DFT results

Calculations on amorphous Si43N31H26 at 1.986 g/cm³ with r2SCAN+rVV10 (remark: a learned potential made the glass) yield a vibrational entropy at 300 K of 1.42 k_B per atom and a zero-point energy of 130 meV/atom.
With r2SCAN+rVV10, we obtain for InGa3As4 (P-43m) an isochoric heat capacity (50 K) of 58.4 J/(mol K), an isochoric heat capacity (100 K) of 121.6 J/(mol K), an isochoric heat capacity (200 K) of 172.8 J/(mol K), an isochoric heat capacity (298 K) of 186.4 J/(mol K), an isochoric heat capacity (600 K) of 196.0 J/(mol K) and an isochoric heat capacity (1000 K) of 198.4 J/(mol K).
Calculations on Ti3VIr2 (P-3m1) with DFT-r2SCAN yield an energy above hull of 0.0 meV/atom, a cohesive energy of 6.30 eV/atom, a states at Fermi level of 0.61 per eV per atom, an unenhanced Sommerfeld coefficient of 8.64 mJ/(mol K²), a density of 10.87 g/cm³ and a formation energy with spin-orbit coupling of -0.800 eV/atom.
Calculations on La2AuIn (Fm-3m) with DFT-r2SCAN yield an energy above hull of 101 meV/atom, a cohesive energy of 4.10 eV/atom, a states at Fermi level of 0.69 per eV per atom, an unenhanced Sommerfeld coefficient of 6.56 mJ/(mol K²), a density of 8.35 g/cm³ and a formation energy with spin-orbit coupling of -0.682 eV/atom.
Calculations on Zr3VIn2C2 (P3m1) with PBEsol+DMFT yield an electronic heat capacity coefficient γ of 9.280 mJ/(mol K²).
With DFT-r2SCAN, we obtain for Cu6FeTiSe8 (P-42m) an energy above hull of 0.0 meV/atom, a cohesive energy of 3.78 eV/atom, a states at Fermi level of 0.44 per eV per atom, an unenhanced Sommerfeld coefficient of 16.5 mJ/(mol K²) and a density of 5.32 g/cm³.
Calculations on TiNbIn (C2/m) with DFT-r2SCAN yield an energy above hull of 39 meV/atom, a cohesive energy of 4.66 eV/atom, a states at Fermi level of 0.72 per eV per atom, an unenhanced Sommerfeld coefficient of 5.10 mJ/(mol K²) and a density of 7.49 g/cm³.
With DFT-PBEsol, we obtain for SrAl4 (I4/mmm) a lowest optical phonon at the zone centre (negative if imaginary) of 68.05 cm⁻¹, a mean linear thermal expansion coefficient at 300 K of 15.14 10⁻⁶/K, a mean Grüneisen parameter at 300 K of 1.479, a heat capacity at constant pressure at 300 K of 117.10 J/(mol K) and an entropy at 298.15 K of 151.35 J/(mol K).
Calculations on CF-type monocalcium aluminate (CaAl2O4) with r2SCAN, harmonic yield a ratio of the lowest phonon gap's upper edge to its lower (1 if there is no gap) by r2SCAN of 1, a zero-point energy by r2SCAN of 82.0 meV per atom and a vibrational entropy at 298 K by r2SCAN of 86.8 J/(mol K). When CaAl2O4 (P21/c) is measured, the standard entropy is 27.25 cal/(mol K) (298 K).
Calculations on 3R-silver aluminate (AgAlO2) with PET-OMAD-S (machine-learned potential) yield a mean linear thermal expansion coefficient at 300 K of 7.057 10⁻⁶/K, a mean Grüneisen parameter at 300 K of 1.224, a heat capacity at constant pressure at 300 K of 74.68 J/(mol K) and an entropy at 298.15 K of 73.64 J/(mol K).
With a learned potential, harmonic, on a structure that the potential relaxed and DFT didn't, we obtain for Sc2InP (P6_3/mmc) (at: M) a ratio of the lowest phonon gap's upper edge to its lower (1 if there is no gap) by a learned potential of 1.05, a zero-point energy by a learned potential of 37.2 meV per atom, a vibrational entropy at 298 K by a learned potential of 126.8 J/(mol K) and a lowest phonon at M (negative if imaginary) by a learned potential of 20 cm⁻¹.
With r2SCAN+rVV10, we obtain for BiIn2Se4 (P4/nnc) a vibrational entropy (50 K) of 57.4 J/(mol K), a vibrational entropy (100 K) of 130.9 J/(mol K), a vibrational entropy (200 K) of 233.8 J/(mol K), a vibrational entropy (298 K) of 299.6 J/(mol K), a vibrational entropy (600 K) of 419.3 J/(mol K) and a vibrational entropy (1000 K) of 508.2 J/(mol K).
Calculations on FeCo3B4 (Pmm2) with PBEsol+DMFT yield an electronic heat capacity coefficient γ of 16.512 mJ/(mol K²).
Calculations on SrZn2N2 (P-3m1) with r2SCAN, harmonic yield a ratio of the lowest phonon gap's upper edge to its lower (1 if there is no gap) by r2SCAN of 1.21, a zero-point energy by r2SCAN of 48.9 meV per atom and a vibrational entropy at 298 K by r2SCAN of 124.5 J/(mol K).
Calculations on V8N (P42/mnm) with r2SCAN+DMFT at 600 K with a fixed double counting yield a magnetic ions' share of the states at the poorer edge of the gap by DMFT, taken as 0 if there is no gap or a wide band sets it of 0.00 % and an electronic heat capacity coefficient by DMFT of 25.11 mJ/(mol K²).
Calculations on TiCrCo (Imma) with DFT-r2SCAN yield an energy above hull of 214 meV/atom, a cohesive energy of 4.36 eV/atom, a states at Fermi level of 0.80 per eV per atom, an unenhanced Sommerfeld coefficient of 5.64 mJ/(mol K²) and a density of 6.80 g/cm³.